First-principles data

AuBaN [C2/m, #12] was studied in r2SCAN+rVV10, where its size of the N NMR quadrupolar coupling C_Q equals 0.875 MHz and its max. NQR freq. (N) equals 0.714 MHz.

Within r2SCAN, cristobalite-type BAsO4 [I-4] is found to have a size of the As NMR quadrupolar coupling C_Q of 3.63 MHz, a max. NQR freq. (As) of 1.82 MHz, a V_zz(O) of 14.7 ×10²¹ V/m², an EFG asymmetry (O) of 0.45, a size of the O NMR quadrupolar coupling C_Q of 9.11 MHz and a max. NQR freq. (O) of 2.63 MHz.

Ba2TaO4 [I4/mmm] was studied in r2SCAN, where its size of the Ta NMR quadrupolar coupling C_Q equals 634 MHz and its max. NQR freq. (Ta) equals 136 MHz.

Within r2SCAN, ZrKS2F [P2_1/m, #11] is found to have a size of the Zr NMR quadrupolar coupling C_Q of 19.7 MHz, a max. NQR freq. (Zr) of 5.84 MHz, a V_zz(F) of 3.42 ×10²¹ V/m² and an EFG asymmetry (F) of 0.19.

Within r2SCAN, KCuPdO2 [Imma] is found to have a size of the Cu NMR quadrupolar coupling C_Q of 49.3 MHz, a max. NQR freq. (Cu) of 25.4 MHz, a V_zz(O) of -6.85 ×10²¹ V/m², an EFG asymmetry (O) of 0.03, a size of the O NMR quadrupolar coupling C_Q of 4.24 MHz and a max. NQR freq. (O) of 1.27 MHz.

InRuLa [C2/m, #12] was studied in r2SCAN, where its size of the Ru NMR quadrupolar coupling C_Q equals 185 MHz, its max. NQR freq. (Ru) equals 51.5 MHz, its V_zz(In) equals 16.0 ×10²¹ V/m², its EFG asymmetry (In) equals 0.52, its size of the In NMR quadrupolar coupling C_Q equals 300 MHz and its max. NQR freq. (In) equals 48.8 MHz.

Sc5Ga3Al [P63/mcm] was studied in r2SCAN, where its size of the Al NMR quadrupolar coupling C_Q equals 1.92 MHz and its max. NQR freq. (Al) equals 0.576 MHz.

lithium manganese hydroxysulfate [P2_1/c, #14] was studied in r2SCAN+U, where its size of the Mn NMR quadrupolar coupling C_Q equals 40.1 MHz, its max. NQR freq. (Mn) equals 10.8 MHz, its V_zz(H) equals 3.82 ×10²¹ V/m², its EFG asymmetry (H) equals 0.01, its size of the H NMR quadrupolar coupling C_Q equals 0.264 MHz and its max. NQR freq. (H) equals 0.199 MHz.

Within r2SCAN, Rh5Cu2GaB2 [P4/mbm] is found to have a size of the Ga NMR quadrupolar coupling C_Q of 9.16 MHz, a max. NQR freq. (Ga) of 4.58 MHz, a V_zz(B) of 0.37 ×10²¹ V/m², an EFG asymmetry (B) of 0.43, a size of the B NMR quadrupolar coupling C_Q of 0.368 MHz and a max. NQR freq. (B) of 0.190 MHz.

Ca2Ba2P2Se [I4/mmm, #139] was studied in r2SCAN+rVV10, where its size of the Ca NMR quadrupolar coupling C_Q equals 5.89 MHz, its max. NQR freq. (Ca) equals 1.25 MHz, its V_zz(P) equals -3.97 ×10²¹ V/m², its EFG asymmetry (P) equals 0.00, its V_zz(Se) equals 4.86 ×10²¹ V/m² and its EFG asymmetry (Se) equals 0.00.

Within r2SCAN+rVV10, BiGaAlSe4 [P4/nnc] is found to have a size of the Ga NMR quadrupolar coupling C_Q of 6.88 MHz, a max. NQR freq. (Ga) of 3.48 MHz, a V_zz(Al) of -0.60 ×10²¹ V/m², an EFG asymmetry (Al) of 0.00, a size of the Al NMR quadrupolar coupling C_Q of 2.14 MHz and a max. NQR freq. (Al) of 0.641 MHz.

Within r2SCAN, Ba2HfP2N6 [R-3m] is found to have a size of the Hf NMR quadrupolar coupling C_Q of 247 MHz, a max. NQR freq. (Hf) of 52.9 MHz, a V_zz(P) of 10.0 ×10²¹ V/m², an EFG asymmetry (P) of 0.00, a V_zz(N) of -4.04 ×10²¹ V/m² and an EFG asymmetry (N) of 0.25.

Within r2SCAN, GaPt5Sc [P4/mmm, #123] is found to have a size of the Ga NMR quadrupolar coupling C_Q of 1.38 MHz and a max. NQR freq. (Ga) of 0.692 MHz.

Ga4ScSr [P6/mmm, #191] was studied in r2SCAN, where its size of the Sc NMR quadrupolar coupling C_Q equals 2.59 MHz, its max. NQR freq. (Sc) equals 0.554 MHz, its V_zz(Ga) equals 2.55 ×10²¹ V/m², its EFG asymmetry (Ga) equals 0.00, its size of the Ga NMR quadrupolar coupling C_Q equals 10.5 MHz and its max. NQR freq. (Ga) equals 5.27 MHz.

Within r2SCAN, GaInPb2S5 [Cmc2_1, #36] is found to have a size of the Ga NMR quadrupolar coupling C_Q of 18.3 MHz and a max. NQR freq. (Ga) of 9.33 MHz.

Within r2SCAN+rVV10, Na2K3RbI6 [C2/m, #12] is found to have a size of the Na NMR quadrupolar coupling C_Q of 0.243 MHz and a max. NQR freq. (Na) of 0.129 MHz.

Pt3Sr2Ge [R-3m, #166] was studied in r2SCAN, where its size of the Ge NMR quadrupolar coupling C_Q equals 18.6 MHz and its max. NQR freq. (Ge) equals 3.11 MHz.

Zn3AuRh2Y3 [P-62m, #189] was studied in r2SCAN, where its size of the Zn NMR quadrupolar coupling C_Q equals 2.84 MHz and its max. NQR freq. (Zn) equals 0.815 MHz.

Zn2Ni3P [R-3m, #166] was studied in r2SCAN, where its size of the Zn NMR quadrupolar coupling C_Q equals 15.1 MHz, its max. NQR freq. (Zn) equals 4.53 MHz, its V_zz(P) equals -4.31 ×10²¹ V/m² and its EFG asymmetry (P) equals 0.00.

Within r2SCAN, AlGa3Pt4Ca2 [P-4m2, #115] is found to have a size of the Al NMR quadrupolar coupling C_Q of 4.34 MHz and a max. NQR freq. (Al) of 1.30 MHz.

Within r2SCAN, gadolinium pyrogermanate [P4_12_12, #92] is found to have a size of the Ge NMR quadrupolar coupling C_Q of 37.9 MHz and a max. NQR freq. (Ge) of 6.14 MHz.

Within r2SCAN, Ca8Pd2Sb [C2/m] is found to have a size of the Sb NMR quadrupolar coupling C_Q of 188 MHz and a max. NQR freq. (Sb) of 53.7 MHz.

Within r2SCAN+rVV10, Pt2NiRb2S4 [Fmmm, #69] is found to have a size of the Ni NMR quadrupolar coupling C_Q of 51.2 MHz, a max. NQR freq. (Ni) of 25.9 MHz, a V_zz(S) of 4.27 ×10²¹ V/m², an EFG asymmetry (S) of 0.96, a size of the S NMR quadrupolar coupling C_Q of 7.17 MHz and a max. NQR freq. (S) of 4.09 MHz.

Within r2SCAN, AlPtPdNi [Pmmm, #47] is found to have a size of the Pd NMR quadrupolar coupling C_Q of 110 MHz, a max. NQR freq. (Pd) of 31.2 MHz, a V_zz(Al) of 0.43 ×10²¹ V/m², a size of the Al NMR quadrupolar coupling C_Q of 1.53 MHz and a max. NQR freq. (Al) of 0.453 MHz.

ZnLaPO [P4/nmm, #129] was studied in r2SCAN, where its size of the O NMR quadrupolar coupling C_Q equals 0.471 MHz and its max. NQR freq. (O) equals 0.141 MHz.

scandium oxyfluoride [Pmmn, #59] was studied in r2SCAN+rVV10, where its size of the O NMR quadrupolar coupling C_Q equals 0.510 MHz, its max. NQR freq. (O) equals 0.137 MHz, its V_zz(F) equals 1.71 ×10²¹ V/m² and its EFG asymmetry (F) equals 0.96.

InBiSbO6 [P4_2nm, #102] was studied in r2SCAN, where its size of the In NMR quadrupolar coupling C_Q equals 127 MHz, its max. NQR freq. (In) equals 21.1 MHz, its V_zz(Sb) equals 5.85 ×10²¹ V/m², its EFG asymmetry (Sb) equals 0.69, its size of the Sb NMR quadrupolar coupling C_Q equals 76.8 MHz and its max. NQR freq. (Sb) equals 21.4 MHz.

Within r2SCAN, PdRhFe2 [P4/mmm, #123] is found to have a size of the Pd NMR quadrupolar coupling C_Q of 10.9 MHz and a max. NQR freq. (Pd) of 3.27 MHz.

Within r2SCAN, Ti3N [R-3c, #167] is found to have a size of the N NMR quadrupolar coupling C_Q of 0.152 MHz and a max. NQR freq. (N) of 0.114 MHz.

Within r2SCAN, Cs2IF7 [C2/c] is found to have a size of the I NMR quadrupolar coupling C_Q of 128 MHz and a max. NQR freq. (I) of 36.2 MHz.

Ga2RuMg [Cmcm, #63] was studied in r2SCAN, where its size of the Ru NMR quadrupolar coupling C_Q equals 20.4 MHz, its max. NQR freq. (Ru) equals 5.89 MHz, its V_zz(Ga) equals -8.61 ×10²¹ V/m², its EFG asymmetry (Ga) equals 0.61, its size of the Ga NMR quadrupolar coupling C_Q equals 35.6 MHz and its max. NQR freq. (Ga) equals 18.9 MHz.

Within r2SCAN, Au7Pd2Mg2 [Immm, #71] is found to have a size of the Pd NMR quadrupolar coupling C_Q of 62.6 MHz and a max. NQR freq. (Pd) of 17.8 MHz.